Compound	Space group	Functional	Remark	ΔEf [eV atom⁻¹]
BaCaZn2	No. 160	HSE06	-	-0.16
SrBeSbH	No. 156	r²SCAN	-	-0.73
NdPt3Al2	No. 191	r²SCAN	-	-1.18
CoNi5Ti	No. 107	OFR2	doubtful: it includes the strain energy of another functional's geometry	-0.05
Y2Al2GeSi	No. 38	r²SCAN	-	-0.70
ThCr2Si2-type BaRh2As2	-	r²SCAN	-	-0.94
Ni2AuIn	F-43m	LDA	-	0.00
Ca2FeTaO6	No. 123	PBEsol	doubtful	-2.63